{"compound": "Ga12O17", "space_group": "P63/mmc", "method": "r2SCAN", "unit cell volume [Å³]": 693.1, "number of formula units Z": 2}
{"compound": "SrZnO2", "space_group": "Pnma", "method": "r2SCAN", "unit cell volume (16 atoms) [Å³]": 220.0}
{"compound": "BaBi2Pd", "space_group": "P4/nmm", "method": "r2SCAN+rVV10", "unit cell volume [Å³]": 250.3, "number of formula units Z": 2}
{"compound": "Cu2InLa2", "space_group": "P4/mbm", "method": "PET-OMat-S (machine-learned potential)", "unit cell volume [Å³]": 243.9, "number of formula units Z": 2}
{"compound": "beryllium imide", "space_group": "P4/nmm", "method": "optB86b-vdW", "unit cell volume [Å³]": 43.14, "number of atoms in the cell": 6, "volume per atom [Å³]": 7.190}
{"compound": "Cu15HgLaO64Sr39", "space_group": "C2", "method": "r2SCAN+U", "unit cell volume [Å³]": 3427, "number of formula units Z": 2, "volume per atom [Å³]": 14.28}
{"compound": "O6SbYZn2", "space_group": "R3", "method": "r2SCAN", "unit cell volume (hexagonal axes) [Å³]": 357.1, "number of formula units Z": 3}
{"compound": "lutetium(III) selenide", "space_group": "P21/m", "method": "HSE06", "unit cell volume [Å³]": 251.2, "number of atoms in the cell": 10, "volume per atom [Å³]": 25.12}
{"compound": "Co2GaIr2Mn2Si", "space_group": "P-4m2", "method": "HSE06", "unit cell volume (8 atoms) [Å³]": 103.6}
{"compound": "Na2O2Pt", "space_group": "P-3m1", "method": "vdW-DF", "unit cell volume [Å³]": 86.55, "number of atoms in the cell": 5}
{"compound": "CaLa2Sn9", "space_group": "P4/mmm", "method": "r2SCAN", "unit cell volume (Z = 1) [Å³]": 327.5, "volume per atom [Å³]": 27.29}
{"compound": "bismuth niobate", "space_group": "P3", "method": "r2SCAN", "unit cell volume (6 atoms) [Å³]": 125.8, "volume per atom [Å³]": 20.97}
{"compound": "Au2Cs3I", "space_group": "Immm", "method": "r2SCAN+SOC", "unit cell volume [Å³]": 622.5, "number of formula units Z": 2}
{"compound": "As5In8P3", "space_group": "P2", "method": "r2SCAN", "unit cell volume [Å³]": 438.7, "number of formula units Z": 1}
{"compound": "BeCu2GeSe4", "space_group": "I-42m", "method": "vdW-DF3-opt2", "unit cell volume [Å³]": 326.8, "number of atoms in the cell": 16}
{"compound": "KS2Ti", "space_group": "R-3m", "method": "HSE06", "unit cell volume (hexagonal axes, 12 atoms) [Å³]": 259.8}
{"compound": "AlLuO8Ta2", "space_group": "P2/m", "method": "PBEsol", "unit cell volume (12 atoms) [Å³]": 137.4}
{"compound": "AlFe6GaSi4", "space_group": "P6/mmm", "method": "PET-OMat-S (machine-learned potential)", "unit cell volume [Å³]": 161.8, "number of formula units Z": 1}
{"compound": "LiMgSn", "space_group": "F-43m", "method": "r2SCAN+rVV10", "unit cell volume (12 atoms) [Å³]": 295.6}
{"compound": "SrMgIrO6", "space_group": "P312", "method": "r2SCAN", "unit cell volume [Å³]": 124.5, "number of formula units Z": 1, "volume per atom [Å³]": 13.83}
{"compound": "NaCl-type cesium fluoride", "method": "PBE+D3", "unit cell volume (8 atoms) [Å³]": 229.4}
{"compound": "La2MgPtSe5", "space_group": "Cc", "method": "r2SCAN+rVV10", "unit cell volume (144 atoms) [Å³]": 3653}
{"compound": "zinc-blende InP", "space_group": "F-43m", "method": "r2SCAN", "unit cell volume (Z = 4) [Å³]": 205.9}
{"compound": "Ba2O12Os3Rb", "space_group": "R-3m", "method": "r2SCAN", "unit cell volume (hexagonal axes) [Å³]": 776.5, "number of formula units Z": 3}